DFT results

When Al6O [R-3m] is calculated with DFT (r2SCAN), the volume of the conventional unit cell (hexagonal axes, Z = 6) is 901.3 Å³ and the volume per atom is 21.46 Å³.
When Cu2ZnHfS4 [I-4] is calculated with DFT (PBEsol), the volume of the conventional unit cell (16 atoms) is 307.8 Å³ and the volume per atom is 19.24 Å³.
When CoB [Pnma] is calculated with PET-MAD-S 1.6 (machine-learned potential), the volume of the conventional unit cell (Z = 4) is 60.24 Å³.
When ScPtAgIn [F-43m] is calculated with DFT (PBEsol), the volume of the conventional unit cell (16 atoms) is 284.8 Å³.